Calculated properties

Q: What does r2SCAN meta-GGA give for V5GaSi2 in I4/mcm?
A: The resistivity times mean free path along worst axis is 25.7 ×10⁻¹⁶ Ω m².

Task: estimate the r2SCAN meta-GGA result for Nd3Ni13B2 in P6/mmm.
Answer: plasma frequency 2.43 eV, rms Fermi velocity 2.42 ×10⁵ m/s, resistivity times mean free path 21.9 ×10⁻¹⁶ Ω m², lowest plasma frequency 2.34 eV, highest plasma frequency 2.48 eV and resistivity times mean free path along best axis 21.1 ×10⁻¹⁶ Ω m²

Task: estimate the r2SCAN meta-GGA result for Fr2OsO2F4 in C2/m.
Answer: mean Bader basin volume (Fr) 37.5 Å³, mean Bader basin volume (Os) 10.4 Å³, mean Bader basin volume (O) 16.6 Å³ and mean Bader basin volume (F) 15.3 Å³

Q: What does r2SCAN meta-GGA give for Sr2Ga5Ge in Cmcm?
A: The unscreened plasma energy of free electrons is 2.87 eV, the least unscreened plasma energy over polarisations is 2.54 eV, the lowest plasmon is 12.88 eV, the sunlight absorbed by an opaque piece is 43 %, the daylight through a 10 nm film is 17 % and the width of hyperbolic range is 0.00 eV.

Task: estimate the r2SCAN+rVV10 with HSE06 band edges result for the point defect F_Te in CdTe in P6422.
Answer: transition level above valence band (+1/0) 0.92 eV and transition level below conduction band (+1/0) 0.00 eV
Experiment gives CdTe (F-43m) a defect level below the conduction band of 13.71 meV (for F, donor, Te site, tentative assignment, photoluminescence).

Task: estimate the r2SCAN meta-GGA result for ZrTiPd in I4mm.
Answer: absorption of a small sphere in water (400 to 700 nm) 14 μm²/μm³ and absorption of a small sphere in water (700 to 1350 nm) 3.5 μm²/μm³

Q: What does r2SCAN meta-GGA give for CaNbO2N in Pmc21?
A: The energy above hull is 2 meV/atom, the cohesive energy is 6.34 eV/atom and the density is 4.78 g/cm³.

Task: estimate the HSE06 hybrid DFT result for inverse spinel CoGa2O4 in Imma (r2SCAN+U relaxed structure).
Answer: calculated least direct gap 2.62 eV

Task: estimate the r2SCAN+SOC result for BaSrGe in Pnma (remark: The undoped crystal's own electrons and holes change the coefficient by 10 μV/K or more up to 10¹⁸ per cm³ at 300 K, up to 10¹⁹ at 600 K and up to 10²⁰ at 900 K, and the second set's often at heavier doping and lower temperature too. Those values, of which some even have their sign reversed, hang on the gap, and on giving electrons and holes the same relaxation time. r2SCAN usually makes a gap too narrow. HSE06 gives these bands a gap of 0.36 eV).
Answer: undoped conductivity over relaxation time (a, 300 K) 0.012 ×10¹⁸ per Ω m s, undoped conductivity over relaxation time (a, 600 K) 0.21 ×10¹⁸ per Ω m s, undoped conductivity over relaxation time (a, 900 K) 0.70 ×10¹⁸ per Ω m s, undoped conductivity over relaxation time (b, 300 K) 0.068 ×10¹⁸ per Ω m s, undoped conductivity over relaxation time (b, 600 K) 1.0 ×10¹⁸ per Ω m s and undoped conductivity over relaxation time (b, 900 K) 3.0 ×10¹⁸ per Ω m s

Task: estimate the r2SCAN meta-GGA result for ScHf3Zr2 in P-62m.
Answer: interband ε2 (3 eV) 18 and interband ε2 (5 eV) 6.9

Q: What does r2SCAN meta-GGA give for K5V3O10 in P41212?
A: The nearest neighbours (V–O) is 1.65 Å and the nearest neighbours (K–O) is 2.63 Å.

Task: estimate the HSE06 hybrid DFT result for Mg2Zn3S4Te in R3m ((0001)-plane biaxial strain: -1.5%).
Answer: lattice constant a 3.930 Å, lattice constant c 50.16 Å, density 3.717 g/cm³, mean distance to the nearest neighbour 2.399 Å, shortest distance from Te to its first shell of neighbours 2.653 Å and longest distance from Te to its first shell of neighbours 2.764 Å

Task: estimate the r2SCAN meta-GGA result for HfTiNi in Cmcm.
Answer: reflectance (450 nm) 51 %, reflectance (550 nm) 56 %, reflectance (633 nm) 57 % and reflectance (650 nm) 59 %

Task: estimate the r2SCAN meta-GGA result for LaMg2VN4 in Pmn21 (at 600 K).
Answer: cubic forces at classical thermal displacements percent of harmonic 21, four phonon percent of heat carrying phonons scattering 7 and tunnelling percent of conductivity 13

Task: estimate the HSE06 hybrid DFT result for CsZnRuF6 in Imma.
Answer: calculated least direct gap 2.68 eV

Q: What does r2SCAN meta-GGA give for rocksalt CaO in Fm-3m (-1.6% axial strain in the [110] direction)?
A: The density is 3.410 g/cm³, the mean distance to the nearest neighbour is 2.383 Å, the shortest distance from Ca to its first shell of neighbours is 2.383 Å, the longest distance from Ca to its first shell of neighbours is 2.405 Å and the mean transverse strain is 0.354 %.
In the lab, unstrained CaO (cubic, Fm-3m) shows a density of 3.4 g/cm³ (293 K).

Task: estimate the r2SCAN meta-GGA result for a neutral O interstitial in MgIrP in P31m (27-atom cell).
Answer: largest shift of a host atom 0.610 Å

Q: What does r2SCAN+rVV10 with HSE06 band edges give for the point defect Tl_i in TlDySe2 in R-3m?
A: The unpaired electrons (charge +1) is 0.00, the unpaired electrons (charge 0) is 1 and the unpaired electrons (charge -1) is 0.00.

Q: What does r2SCAN meta-GGA give for Co28Ni in I-43m?
A: The magnetisation is 1.92 T and the spin polarisation at Fermi level is -67 %.

Task: estimate the r2SCAN+SOC result for Ba2InNbO6 in P4/mmm.
Answer: valence spin splitting 0.00 meV, valence spin splitting coefficient α 0.00 eV Å, conduction spin splitting 0.00 meV and conduction spin splitting coefficient α 0.00 eV Å

Q: What does r2SCAN+SOC give for Mg2C3 in C2/m?
A: The undoped carriers of each sign (900 K) is 1.4e+15 per cm³.

Task: estimate the r2SCAN meta-GGA result for Sc4Rh3 in R-3m.
Answer: interband ε2 (3 eV) 9.6 and interband ε2 (5 eV) 10

Task: estimate the a hydrogen-like model (on r2SCAN's band mass) result for the point defect V_N in MgIn2N2 in R-3m (remark: a hydrogen-like estimate).
Answer: defect's donor level, below the conduction-band bottom 0.00 eV and defect's deepest level, from the nearer band edge 0.00 eV

Task: estimate the rigid-ion Morse (force field) result for Mg2GeO4 in I-42d (+1.5% biaxial strain in the (001) plane).
Answer: energy relative to the unstrained cell 0.962 meV/atom and mean in-plane stress, positive in tension 0.896 GPa

Q: What does r2SCAN+rVV10 give for C24H10F10Hg in P-1?
A: The hole mass (at 11° from b) is 23 m_e.

Q: What does r2SCAN meta-GGA give for ThIr in Cmcm?
A: The plasma frequency is 5.66 eV, the rms Fermi velocity is 6.96 ×10⁵ m/s, the resistivity times mean free path is 11.3 ×10⁻¹⁶ Ω m², the lowest plasma frequency is 4.96 eV, the highest plasma frequency is 6.27 eV and the resistivity times mean free path along best axis is 9.25 ×10⁻¹⁶ Ω m².

Task: estimate the G0W0+BSE result for Ga5H9 in I4mm (under 2 GPa).
Answer: median energy of the optical transitions 5.319 eV

Task: estimate the r2SCAN+rVV10 result for Eu4As2O in I4/mmm.
Answer: highest mode slope 12.7 cm-1/GPa, highest mode Gruneisen parameter 2.04, least Gruneisen parameter of modes from 50 cm-1 -0.3 and bulk modulus 59 GPa

Task: estimate the DFT (PBEsol) result for YGaB2O6 in R-3.
Answer: volume 10 Å³/atom

Q: What does r2SCAN meta-GGA give for a Sr3Au11(013) slab in Immm?
A: The surface energy is 0.8 J/m2.

Q: What does r2SCAN meta-GGA give for MnRhAs in P-62m?
A: The rms displacement along one axis at 298 K (Mn) is 0.096 Å, the rms displacement along one axis at 298 K (Rh) is 0.084 Å and the rms displacement along one axis at 298 K (As) is 0.079 Å.

Task: estimate the r2SCAN+U result for V(CO3)2 in P21/c (at 600 K).
Answer: lattice thermal conductivity (a) 2.6 W/(m K), lattice thermal conductivity (b) 0.99 W/(m K) and lattice thermal conductivity (c) 2.3 W/(m K)